Simulation summary

| crystal | symmetry | method | result |
|---|---|---|---|
| Co4SrLiP4 | No. 123 | GGA-PBEsol | min. optical phonon freq. (Γ point) 76 1/cm; highest Γ-point phonon frequency without LO–TO splitting 485 1/cm; root mean square phonon frequency ω_rms 284 1/cm |
| RhV3H | No. 131 | LDA | min. optical phonon freq. (Γ point) 123 1/cm; highest Γ-point phonon frequency without LO–TO splitting 1752 1/cm; frequency ω for in-phase motion of hydrogen and its periodic copies 1440 1/cm |
| Cu2CaS2 | No. 141 | lattice dynamics at Γ (perturbation theory in HSE06, with r²SCAN's k-mesh correction) | min. optical phonon freq. (Γ point) 32 1/cm; highest Γ-point phonon frequency without LO–TO splitting 403 1/cm |
| MnYH8 | No. 225 | GGA-PBEsol | min. optical phonon freq. (Γ point) -1060 1/cm; highest Γ-point phonon frequency without LO–TO splitting 1934 1/cm |
| MgBaH2F2 | No. 36 | r²SCAN+rVV10 | min. optical phonon freq. (Γ point) 46 1/cm; wavenumber of the highest vibrational mode at the Brillouin zone center with TO–LO splitting 1319 1/cm; average frequency ω_avg of the polar lattice vibrations 82 1/cm |
| ScLiCs2Cl6 | No. 225 | r²SCAN+rVV10 | min. optical phonon freq. (Γ point) 60 1/cm; wavenumber of the highest vibrational mode at the Brillouin zone center with TO–LO splitting 342 1/cm; average frequency ω_avg of the polar lattice vibrations 131 1/cm |
| RbScS2O8 | No. 12 | r²SCAN+rVV10 | min. optical phonon freq. (Γ point) 59 1/cm; wavenumber of the highest vibrational mode at the Brillouin zone center with TO–LO splitting 1289 1/cm |
| lead bromide iodide | No. 11 | r²SCAN+rVV10 | min. optical phonon freq. (Γ point) 29 1/cm; wavenumber of the highest vibrational mode at the Brillouin zone center with TO–LO splitting 135 1/cm; smallest principal static dielectric constant 5.20 |
| SnBeNaF7 | No. 14 | r²SCAN+rVV10 | min. optical phonon freq. (Γ point) 22 1/cm; wavenumber of the highest vibrational mode at the Brillouin zone center with TO–LO splitting 989 1/cm |
| PbBrCl3 | No. 12 | r²SCAN+rVV10 | min. optical phonon freq. (Γ point) 25 1/cm; wavenumber of the highest vibrational mode at the Brillouin zone center with TO–LO splitting 319 1/cm |
| In2BaTe4 | No. 66 | r²SCAN+rVV10 | min. optical phonon freq. (Γ point) 31 1/cm; wavenumber of the highest vibrational mode at the Brillouin zone center with TO–LO splitting 196 1/cm |
| SnP4F2 | No. 6 | r²SCAN+rVV10 | min. optical phonon freq. (Γ point) 34 1/cm; wavenumber of the highest vibrational mode at the Brillouin zone center with TO–LO splitting 468 1/cm |
| Ba4P2O | No. 107 | r²SCAN+rVV10 | min. optical phonon freq. (Γ point) 20 1/cm; wavenumber of the highest vibrational mode at the Brillouin zone center with TO–LO splitting 323 1/cm; average frequency ω_avg of the polar lattice vibrations 25 1/cm |
| Al4OsMoLi2 | No. 123 | GGA-PBEsol | min. optical phonon freq. (Γ point) 140 1/cm; highest Γ-point phonon frequency without LO–TO splitting 462 1/cm; root mean square phonon frequency ω_rms 298 1/cm |
| LuNa3F6 | No. 146 | r²SCAN+rVV10 | min. optical phonon freq. (Γ point) 134 1/cm; wavenumber of the highest vibrational mode at the Brillouin zone center with TO–LO splitting 484 1/cm |
| La4O4Te3I4 | No. 3 | r²SCAN+rVV10 | min. optical phonon freq. (Γ point) 22 1/cm; wavenumber of the highest vibrational mode at the Brillouin zone center with TO–LO splitting 528 1/cm |